compound  symmetry  theory  unit cell volume (Z = 2) [Å³]
AuAg₂LiNa₂C₆  C2, #5  vdW-DF2  493.6